* TaWMoSi6 (space group Fmm2): r²SCAN+SOC unit cell volume (36 atoms) 494.7 Å³
* intermetallic MnPt₄Fe₅ (space group P4/m): PET-OMat-S (machine-learned potential) volume of the conventional unit cell 133.2 Å³, number of atoms in the cell 10